DFT results

With r2SCAN+rVV10, we obtain for Cs2EuSnCl6 (Fm-3m) a depth of the other spin channel's band edge below the valence band maximum of 2.63 eV and a fully spin-polarised energy range at the bottom of the conduction band of 0.20 eV.
Calculations on MnNi8 (I4/mmm, #139) with r²SCAN yield a B0 of 204 GPa.
Calculations on Sr2TiVO6 (C2/m, #12) with r2SCAN+U yield a shortest V–O distance of 1.91 Å, a shortest Ti–O distance of 1.95 Å and a shortest Sr–O distance of 2.69 Å.
With r2SCAN+rVV10 with HSE06 band edges, we obtain for Ho on Au's site in AuPS4 (P-1) (site 1h at 0.5 0.5 0.5, in the growth that favours it most) a defect formation enthalpy with the Fermi energy at midgap of 1.46 eV.
Calculations on Y3ScSb2 (Ibam, #72) with r²SCAN yield a total magnon bandwidth W_mag of 142 meV.
With r2SCAN+rVV10, we obtain for melt-quenched amorphous Si$_{39}$C$_{31}$H$_{30}$ (at.%, 1.987 g/cm3) (remark: a learned potential made the glass) an elastic modulus of 106 GPa, an average bond distance of 1.916 Å, a formation energy E_f of 0.0780 eV/atom and a calculated pressure of -2.7 GPa.
Calculations on arsenic replacing silicon at the interface between NiSi(100) and Si(111) (1.3·10¹⁴ at./cm²) with HSE (remark: a nearly equal site gives another shift; an idealized interface; the same calculation in r2SCAN failed its lab check) yield a ΔφBn, doped minus clean interface of -0.07 eV.
Calculations on MgCr2O(PO4)2 (Pnma) with r2SCAN+U yield an electron density-of-states effective mass of 7.3 m₀, an effective conduction band density of states (300 K) of 4.9e+20 cm⁻³, a CB1–CB2 separation within the CBM spin channel of 0.00 eV, an energy separation to the opposite-spin conduction band minimum of 0.62 eV, a mh* of 8.1 m₀ and a DOS effective mass m*_DOS (holes) of 9.2 m₀.